Computed values

crystal  space group  case  theory  remark  result  expt.
BaSn2O3  #63  -  r2SCAN  -  heat capacity at constant volume (50 K) 45.6 J/(mol K); heat capacity at constant volume (100 K) 78.0 J/(mol K); heat capacity at constant volume (200 K) 113.4 J/(mol K); heat capacity at constant volume (298 K) 129.0 J/(mol K); heat capacity at constant volume (600 K) 144.0 J/(mol K); heat capacity at constant volume (1000 K) 147.6 J/(mol K)  -
LiNbO3-type MgTiO3  R3c  -  r2SCAN  -  lowest optical phonon frequency at Γ (imaginary shown as negative) 253.6 cm^-1; mean linear thermal expansivity at 300 K 7.089 10⁻⁶/K; Grüneisen constant γ at 300 K 1.289; isobaric heat capacity at 300 K 91.75 J/(mol K); entropy (298.15 K) 71.85 J/(mol K)  MgTiO3 (R-3): linear thermal expansion coefficient 9.2 10⁻⁶/K (313 to 673 K, commercial dielectric ceramic grade), heat capacity 91.88 J/(mol K) (298 K), standard entropy 74.52 J/(mol K) (298 K)
Cs2CrAs2  #72  -  r²SCAN+rVV10  -  convex hull distance ΔE_hull 20 meV atom⁻¹; crystal binding energy relative to isolated atoms 2.78 eV/atom; DOS at the Fermi level 0.68 per eV per atom; band value of the electronic specific heat coefficient 8.00 mJ/(mol K²); theoretical density 4.40 g/cm^3  -
D023 MnPd3  I4/mmm  -  r2SCAN  -  convex hull distance ΔE_hull 0.0 meV atom⁻¹; crystal binding energy relative to isolated atoms 4.25 eV/atom; DOS at the Fermi level 0.77 per eV per atom; band value of the electronic specific heat coefficient 7.28 mJ/(mol K²); theoretical density 10.46 g/cm^3  -
Ba2CuRuO6  I4/mmm  -  r2SCAN  -  convex hull distance ΔE_hull 51 meV atom⁻¹; crystal binding energy relative to isolated atoms 5.00 eV/atom; DOS at the Fermi level 0.54 per eV per atom; band value of the electronic specific heat coefficient 12.8 mJ/(mol K²); theoretical density 6.77 g/cm^3  -
NiPtTe10  #12  -2% biaxial strain in the (001) plane  PBEsol+DMFT  -  electronic specific-heat coefficient γ 13.62 mJ/(mol K²)  -
Y4ScAu5  P4/mmm  -  r2SCAN  -  convex hull distance ΔE_hull 41 meV atom⁻¹; crystal binding energy relative to isolated atoms 4.66 eV/atom; DOS at the Fermi level 0.53 per eV per atom; band value of the electronic specific heat coefficient 12.5 mJ/(mol K²); theoretical density 10.32 g/cm^3; energy of formation including the spin-orbit interaction -0.927 eV/atom  -
Ba3BPS7  #62  -  r²SCAN+rVV10  -  heat capacity at constant volume (50 K) 94 J/(mol K); heat capacity at constant volume (100 K) 167 J/(mol K); heat capacity at constant volume (200 K) 229 J/(mol K); heat capacity at constant volume (298 K) 258 J/(mol K); heat capacity at constant volume (600 K) 286 J/(mol K); heat capacity at constant volume (1000 K) 294 J/(mol K)  -
PtNi7  #187  +1.5% uniaxial strain along [11-20]  PBEsol+DMFT  -  electronic specific-heat coefficient γ 138.08 mJ/(mol K²)  -
Sc4GaSnO  #63  -  r2SCAN  -  convex hull distance ΔE_hull 65 meV atom⁻¹; crystal binding energy relative to isolated atoms 4.95 eV/atom; DOS at the Fermi level 0.53 per eV per atom; band value of the electronic specific heat coefficient 8.68 mJ/(mol K²); theoretical density 4.69 g/cm^3; energy of formation including the spin-orbit interaction -1.375 eV/atom  -
Ti2NbNi2  P4/mbm  -  r2SCAN  -  convex hull distance ΔE_hull 95 meV atom⁻¹; crystal binding energy relative to isolated atoms 5.25 eV/atom; DOS at the Fermi level 0.73 per eV per atom; band value of the electronic specific heat coefficient 8.60 mJ/(mol K²); theoretical density 7.04 g/cm^3  -
La3SbPO  P21/m  -  r²SCAN+rVV10  -  convex hull distance ΔE_hull 45 meV atom⁻¹; crystal binding energy relative to isolated atoms 5.80 eV/atom; DOS at the Fermi level 0.42 per eV per atom; band value of the electronic specific heat coefficient 6.00 mJ/(mol K²); theoretical density 5.57 g/cm^3; energy of formation including the spin-orbit interaction -2.154 eV/atom  -
LaYAl2  #225  -  r2SCAN  -  convex hull distance ΔE_hull 68 meV atom⁻¹; crystal binding energy relative to isolated atoms 4.21 eV/atom; DOS at the Fermi level 0.35 per eV per atom; band value of the electronic specific heat coefficient 3.24 mJ/(mol K²); theoretical density 4.59 g/cm^3  -
Pd5TlAs  #123  -  r2SCAN  -  phonon entropy at 50 K 35.0 J/(mol K); phonon entropy at 100 K 105.0 J/(mol K); phonon entropy at 200 K 207.2 J/(mol K); phonon entropy at 298 K 273.0 J/(mol K); phonon entropy at 600 K 392.7 J/(mol K); phonon entropy at 1000 K 481.6 J/(mol K)  -
Zn8GaAl6  #147  -  r2SCAN  -  convex hull distance ΔE_hull 120 meV atom⁻¹; crystal binding energy relative to isolated atoms 2.29 eV/atom; DOS at the Fermi level 0.33 per eV per atom; band value of the electronic specific heat coefficient 11.6 mJ/(mol K²); theoretical density 5.19 g/cm^3  -
MnFe  P-6m2  -  r2SCAN  -  entropy (298.15 K) 49.70 J/(mol K)  -
LaMgPt2Ga2  #164  -  r2SCAN  -  convex hull distance ΔE_hull 0.0 meV atom⁻¹; crystal binding energy relative to isolated atoms 4.76 eV/atom; DOS at the Fermi level 0.58 per eV per atom; band value of the electronic specific heat coefficient 8.16 mJ/(mol K²); theoretical density 9.77 g/cm^3; energy of formation including the spin-orbit interaction -0.967 eV/atom  -
ordered Mg0.5Zn0.5Ga  #63  -  r2SCAN  -  convex hull distance ΔE_hull 56 meV atom⁻¹; crystal binding energy relative to isolated atoms 2.28 eV/atom; DOS at the Fermi level 0.27 per eV per atom; band value of the electronic specific heat coefficient 1.28 mJ/(mol K²); theoretical density 5.43 g/cm^3  -
non-crystalline Si23.8P6Ca3.7O66.4  -  -  r²SCAN+rVV10  a learned potential made the glass  phonon contribution to the entropy at 300 K 1.82 k_B per atom; ZPE 102 meV atom⁻¹  -
VCr  #221  -  PET-OMAD-S (machine-learned potential)  -  mean linear thermal expansivity at 300 K 8.919 10⁻⁶/K; Grüneisen constant γ at 300 K 1.786; isobaric heat capacity at 300 K 45.56 J/(mol K); entropy (298.15 K) 50.20 J/(mol K)  -
CoPd2  #12  (100) slab, 9.7 Å film  PBEsol+DMFT  -  electronic specific-heat coefficient γ 97.56 mJ/(mol K²)  -
ScRhPtAl  #216  -  r2SCAN  -  convex hull distance ΔE_hull 96 meV atom⁻¹; crystal binding energy relative to isolated atoms 5.83 eV/atom; DOS at the Fermi level 0.69 per eV per atom; band value of the electronic specific heat coefficient 6.48 mJ/(mol K²); theoretical density 9.99 g/cm^3; energy of formation including the spin-orbit interaction -1.135 eV/atom  -
VAu4  #87  -  r2SCAN  -  heat capacity at constant volume (50 K) 63.5 J/(mol K); heat capacity at constant volume (100 K) 100.5 J/(mol K); heat capacity at constant volume (200 K) 117.5 J/(mol K); heat capacity at constant volume (298 K) 121.5 J/(mol K); heat capacity at constant volume (600 K) 124.0 J/(mol K); heat capacity at constant volume (1000 K) 124.5 J/(mol K)  -
C54 TiSi2  -  -2.4% uniaxial strain along [100]  PBEsol+DMFT  -  electronic specific-heat coefficient γ 2.901 mJ/(mol K²)  unstrained TiSi2 (face-centred orthorhombic, Fddd): Sommerfeld coefficient 3.36 mJ/(mol K²) (single crystal, low-temperature heat capacity)